DFT results

We ran r²SCAN on Cu₂CdTiS₄ [Pc] and found that its total spin moment is 0.00 μB per formula unit. When C15 GdFe₂ [Fd-3m] is calculated with r2SCAN+rVV10, the net moment per formula unit is 3.36 μB. When Fe₂PtNi₃ [R-3m] is calculated with PBEsol (remark: another spin order may be lower), the magnetic moment is 7.45 μB/formula unit. When Au₃IrOF₄ [P-1] is calculated with r²SCAN (remark: the magnetic order is undecided), the magnetic moment per formula unit is 1.70 μB. When Nd₂ScNO₃ [I4mm] is calculated with PBEsol (remark: another spin order may be lower), the net magnetic moment per formula unit is 6.00 μB. We ran r2SCAN0 on ScInF₆ [I4/m] and found that its magnetic moment is 0.00 μB per formula unit. We ran r²SCAN on Fe₄Co₃Al [Im-3m] and found that its total spin moment is 16.97 μB/formula unit. We ran r²SCAN on Cs2AgPtCl5 [P4/mmm] and found that its magnetic moment is 0.00 μB per formula unit. We ran PBE on Sc₂VRhSi₃ [Pnma] and found that its magnetic moment per formula unit is 0.00 μB. When La2O2Se [I4/mmm] is calculated with r²SCAN, the total magnetic moment is 0.00 μB/formula unit. When NbTi3O8 [C222] is calculated with LDA, the net magnetic moment is 0.00 μB per formula unit. We ran r²SCAN on Ca2AuBi [Cmcm] and found that its magnetic moment per formula unit is 0.00 μB. We ran r²SCAN on BaMnZnP₂ [P4/nmm] and found that its magnetic moment is 0.00 μB per formula unit. We ran PBE on Sc5CuAs3 [P63/mcm] and found that its total magnetic moment is 0.00 μB/formula unit. We ran rMS-RPBEl on HfCrP [Pnma] (remark: other calculations of this phase find no net moment) and found that its net moment per formula unit is 1.12 μB. When V₂SSeTe₂ [R3m] is calculated with LDA (remark: another spin order may be lower), the magnetic moment is 1.24 μB per formula unit. When Mg₄TeSe₃ [P4/nmm] is calculated with r2SCAN+rVV10, the net magnetic moment is 0.00 μB per formula unit. When BaAu₁₁Sn [C2/m] is calculated with r²SCAN, the total spin moment per formula unit is 0.00 μB. When Ra2IF3 [P-3m1] is calculated with r²SCAN, the total spin moment per formula unit is 0.00 μB. We ran r2SCAN+rVV10 on TbRh₃B₂ [P6/mmm] (remark: 4f moments left out) and found that its magnetic moment per formula unit is 0.00 μB. When Sc₃Ni₄Si₄ [Immm] is calculated with PBE, the total magnetic moment is 0.00 μB/formula unit. We ran r²SCAN on Hf7AgB12Bi [P3m1] and found that its total magnetic moment is 0.00 μB per formula unit. We ran HSE06 on SrSc2O4 [Cmcm] and found that its magnetic moment is 0.00 μB per formula unit. When Al₃V(OH)₁₂ [P1] is calculated with r²SCAN (remark: the magnetic order is undecided), the total spin moment per formula unit is 2.00 μB.